r2SCAN shifted to the HSE06 gap predicts that CaCr2O7 in P21 has a refractive index n (λ → ∞) of 1.92, an electronic contribution to the dielectric constant of 3.70, a 589 nm refractive index of 2.00, a double refraction at long wavelengths of 0.043, a birefringence at a wavelength of 589 nm of 0.037 and an Abbe number (ν<sub>d</sub>) of 16.

GGA-PBEsol predicts that Hg3Mg3S5Te in P3m1 has a lowest q = 0 optical phonon frequency ν<sub>opt</sub> (minus sign if imaginary) of 12.00 cm⁻¹.

HSE predicts that Cd4SSe3 in R3m (+1% biaxial strain in the (0001) plane) has a length of lattice vector a of 4.340 Å, a lattice constant c of 41.81 Å, a mass per unit volume of 5.250 g/cm3, an average nearest-neighbour interatomic distance of 2.626 Å, a shortest Se nearest-neighbour distance of 2.658 Å and a first-shell Se bond distance (max.) of 2.665 Å.

r²SCAN gives ScHfIrZn in F-43m, No. 216 (remark: metallic, and in good metals electrons carry most of the heat) a B/G of 2.44, a longitudinal sound velocity of 4.51 km s⁻¹, a transverse sound velocity of 2.32 km s⁻¹, a mean acoustic wave velocity of 2.60 km s⁻¹, a θ<sub>Debye</sub> of 298 K and a minimum lattice thermal conductivity of 0.76 W/mK.

r2SCAN shifted to the HSE06 gap gives LiSnF<sub>5</sub> in C2/c, No. 15 a n (λ = 589 nm, E at 3° to c) of 1.39, a principal refractive index at 589 nm (axis close to the bc-plane normal) of 1.40 and a refractive index n along [010] at λ = 589 nm of 1.41.

r2SCAN+rVV10 gives Pb<sub>2</sub>AcUS<sub>6</sub> in R3, No. 146 a calculated direct band gap of 1.46 eV and a calculated E<sub>g</sub>^SOC of 1.15 eV.

r²SCAN gives CaAg<sub>3</sub>In<sub>3</sub> in Pmmn, No. 59 an imaginary dielectric function ε<sub>2</sub> (interband only) at 3 eV of 8.8 and an imaginary dielectric function ε<sub>2</sub> (interband only) at 5 eV of 3.2.

r²SCAN predicts that SrGdAl<sub>3</sub>O<sub>7</sub> in Cmm2, No. 35 has an enthalpy of formation of -3.4 eV per atom.

GGA-PBEsol predicts that Ba<sub>3</sub>CaSn<sub>2</sub>O<sub>9</sub> in P-3m1, No. 164 (-1% biaxial strain in the (10-10) plane) has a calculated electronic band gap of 0.0 eV.

r2SCAN+rVV10 gives the (101) surface of Ba<sub>2</sub>Sc<sub>2</sub>Bi<sub>2</sub>S in I4/mmm, No. 139 (top layer Bi, then Sc and, on the other side, top layer Ba, then ScS) an average surface energy of the two slab faces of 0.78 J/m^2 and an average isotropic surface stress (positive = tensile) of 0.4 N/m.

r²SCAN predicts that ZrCr<sub>5</sub>P<sub>3</sub> in P2<sub>1</sub>/m, No. 11 has a V<sub>zz</sub> at the Zr nucleus of -4.14 ×10²¹ V/m², an EFG asymmetry (Zr) of 0.01, a magnitude of C<sub>Q</sub>(Zr) of 17.6 MHz and a highest NQR transition frequency for Zr of 5.28 MHz.

r2SCAN+rVV10 predicts that Ag2GeTe2Se in Cmc21 has a NN Ge–Se separation of 2.44 Å, a NN Ge–Te separation of 2.55 Å and a NN Ag–Se separation of 2.64 Å.

r²SCAN gives Y<sub>2</sub>Pt<sub>4</sub>GaAl<sub>3</sub> in P-4m2, No. 115 a calculated electronic band gap of 0.0 eV.

HSE gives RbLa(SO<sub>4</sub>)<sub>2</sub> in P2/c, No. 13 a calculated electronic band gap of 7.6 eV.

r²SCAN predicts that LaInGe in P3m1, No. 156 has a NN In–Ge separation of 2.74 Å and a NN La–Ge separation of 3.10 Å.

r²SCAN gives Mn<sub>2</sub>Co<sub>2</sub>GeSi in Pmc2<sub>1</sub>, No. 26 a normalized volume derivative of the magnetic moment, (V/M)(dM/dV) of 0.31 and a bulk modulus −V(∂P/∂V) of 158 GPa.

r²SCAN predicts that BaSc2S4 in Cmcm has an energy above hull (E<sub>hull</sub>) of 37 meV per atom, an atomisation energy per atom of 5.41 eV per atom and a mass per unit volume of 3.69 g/cm3.

r2SCAN+rVV10 predicts that orthorhombic Si<sub>2</sub>N<sub>2</sub>O(100)/cubic Al(111) (remark: an idealized interface; this method failed its lab check) has a clamped-ion inverse interface capacitance of -2.2 m²/F and a ΔEOT in the optical (ion-clamped) limit of -0.7 Å.

CAM-B3LYP gives SrGeSb<sub>2</sub>O<sub>8</sub> in C2/m, No. 12 a calculated smallest direct gap of 6.817 eV, an isotropic shear modulus μ (Hill approximation) of 36.89 GPa, a Hill-averaged Young's modulus of 90.18 GPa, a Poisson's ratio (Voigt–Reuss–Hill average) of 0.222, a longitudinal wave velocity of the polycrystalline aggregate of 4.532 km s⁻¹ and a v<sub>t</sub> (polycrystal) of 2.708 km s⁻¹.

r2SCAN + SOC predicts that LaAlGe in I41md (remark: The undoped crystal's own electrons and holes change the coefficient by 10 μV/K or more up to 10²⁰ per cm³ at 300 K, up to 10²¹ at 600 K and up to 10²¹ at 900 K, and the second set's often at heavier doping and lower temperature too. Those values, of which some even have their sign reversed, hang on the overlap, and on giving electrons and holes the same relaxation time. r2SCAN can close a real gap. HSE06 gives these bands no gap) has an undoped thermopower S at room temperature with relaxation time inversely proportional to the DOS of 18 uV/K, an undoped thermopower S at 600 K with relaxation time inversely proportional to the DOS of 13 uV/K and an undoped thermopower S at 900 K with relaxation time inversely proportional to the DOS of 9 uV/K.

r2SCAN+rVV10 gives R32 Ni3Se2(10-11) on Amm2 La4O4Se3(100) (remark: this method failed a lab check: work of separation) a W<sub>sep</sub> of 0.72 J/m^2.

r2SCAN+rVV10 gives Ga<sub>5</sub>P<sub>3</sub>Te<sub>3</sub> in Pmm2, No. 25 an enthalpy of formation of -0.4 eV per atom.

r2SCAN+U and HSE06 predicts that Ba<sub>2</sub>TaMoO<sub>6</sub> in Fm-3m, No. 225 has a wavenumber of the most intense infrared band of 534 cm⁻¹, an integrated intensity of the strongest infrared absorption band of 5693 km/mol, a ΣI_IR of 12337 km/mol and a max. polar LO freq. of 700 cm⁻¹.

r2SCAN+rVV10 with HSE06 band edges predicts that the polar orthorhombic hafnia-type ZrO<sub>2</sub>(210)/Cd(0001) interface has a Schottky barrier to the conduction band of 1.80 eV.

r2SCAN+rVV10 with HSE06 band edges predicts that SnS on GaSe has a conduction band offset E<sub>c</sub>(SnS) − E<sub>c</sub>(GaSe) of 0.414 eV.

HSE predicts that the H–Li complex (H<sub>i</sub>–Li<sub>Zn</sub>) in ZnSe has a net magnetic moment of the defect with charge 0 of 0 μB and a net magnetic moment of the defect with charge -2 of 0 μB.

r²SCAN gives Ti<sub>5</sub>GaSn<sub>3</sub> in P6<sub>3</sub>/mcm, No. 193 a Ti 3d projected DOS at the Fermi level (states/eV per Ti atom) of 1.05, a Ga 4s projected DOS at the Fermi level (states/eV per Ga atom) of 0.007, a Ga 4p projected DOS at the Fermi level (states/eV per Ga atom) of 0.25, a Sn 5s projected DOS at the Fermi level (states/eV per Sn atom) of 0.007 and a Sn 5p projected DOS at the Fermi level (states/eV per Sn atom) of 0.099.

r²SCAN gives Cu<sub>2</sub>O<sub>3</sub> in Fdd2, No. 43 an elastic constant C<sub>44</sub> of 92.0 GPa, an elastic constant C<sub>55</sub> of 34.7 GPa and an elastic constant C<sub>66</sub> of 93.5 GPa.

r²SCAN predicts that NaCd<sub>2</sub>PuO<sub>6</sub> in R3, No. 146 has a valence band effective density of states N<sub>v</sub> at room temperature of 1.6e+20 per cm³, a separation of the two highest valence bands in the VBM spin channel of 0.21 eV and an absolute VBM↑–VBM↓ separation of 0.07 eV.

r²SCAN gives FeRh9Zn2 in P4/mmm an electronic DOS at the Fermi energy of 1.00 per eV per atom.

r²SCAN gives Pd<sub>6</sub>Pt<sub>5</sub>Cu in Cmmm, No. 65 a mean Bader atomic volume of palladium of 14.1 Å³, a mean Bader atomic volume of platinum of 16.4 Å³ and a mean Bader atomic volume of copper of 10.7 Å³.

r²SCAN gives BaCaPd<sub>8</sub>B<sub>2</sub> in P6/mmm, No. 191 a CIELAB lightness of 77, an a* of -3, a CIE b* of 1 and a CIE 1976 a,b chroma of 3.